Calculated properties

With PBE, we obtain for Cs4BiNbI12 (space group No. 166) a unit-cell volume (hexagonal axes) of 2700 Å³, a number of formula units Z of 3 and a volume per atom of 50.00 Å³.
With GFN1-xTB (tight binding), we obtain for Ag12CuAu (space group No. 65) a unit-cell volume (Z = 2) of 520.7 Å³.
With r²SCAN, we obtain for LaPtC2 (space group No. 38) a unit-cell volume of 125.0 Å³ and a number of atoms in the cell of 8.
With r²SCAN, we obtain for TiNbCu4 (space group No. 38) a unit-cell volume (12 atoms) of 161.7 Å³.